Calculated properties

formula & space group & theory & unit cell volume [Å³] & number of formula units Z & volume per atom [Å³] \\
\hline
CoPtCuAl$_3$ & Pmm2, No. 25 & PBEsol & 95.41 & 1 & 15.90 \\